At the r2SCAN+rVV10 level, RbY5Po8 (C2/m) shows a unit cell volume of 1080 Å³ and a number of atoms in the cell of 28.

According to PBE+D4, Bi₂O₂Se (I4/mmm) has a unit-cell volume (Z = 2) of 185.9 Å³.

At the DFT-PBEsol level, Pd₄Ga (Cmmm) shows a conventional cell volume of 154.8 Å³ and a number of formula units Z of 2.

At the DFT-r2SCAN level, Ac₂S₃ (Pnma) shows a unit cell volume (Z = 4) of 558.8 Å³.

According to DFT-PBEsol, Cd2Zn3Se2Te3 (R3m) has a volume of the conventional unit cell (hexagonal axes) of 858.9 Å³, a number of formula units Z of 3 and a volume per atom of 28.63 Å³.

At the optB88-vdW level, Mg₂ZnCl₆ (C2/m) shows a volume of the unit cell of 390.1 Å³, a number of formula units Z of 2 and a volume per atom of 21.67 Å³.

According to AM05, Li₂YScSeS₃ (Pm) has a unit-cell volume of 154.9 Å³ and a number of formula units Z of 1.

According to PET-OMAD-S (machine-learned potential), Ca4SiGe (R-3m) has a cell volume (hexagonal axes) of 536.4 Å³ and a number of formula units Z of 3.

At the DFT-r2SCAN level, MgHgCd (I4mm) shows a volume of the unit cell (18 atoms) of 379.1 Å³.

At the r2SCAN+rVV10 level, CsKS₃ (Pnma) shows a unit-cell volume (20 atoms) of 609.2 Å³ and a volume per atom of 30.46 Å³.

According to HSE06+D3, CF₄ (Cmc2₁) has a cell volume V (20 atoms) of 275.6 Å³.

At the DFT-r2SCAN level, CaO₂ (Pa3̄) shows a cell volume of 158.5 Å³, a number of atoms in the cell of 12 and a volume per atom of 13.21 Å³.

According to DFT-r2SCAN, La₂Pt₂O₅ (P4₂/m) has a volume of the conventional unit cell of 255.2 Å³ and a number of atoms in the cell of 18.

At the DFT-r2SCAN level, Be₄SiC₃N₈ (C2) shows a unit-cell volume of 317.0 Å³ and a number of atoms in the cell of 32.

According to DFT-PBE, Cd₄Zn₂S₃Se₃ (P3m1) has a unit cell volume (12 atoms) of 310.3 Å³.

According to PET-MAD-S 1.6 (machine-learned potential), ScAuS2 (P3m1) has a cell volume of 82.26 Å³ and a number of formula units Z of 1.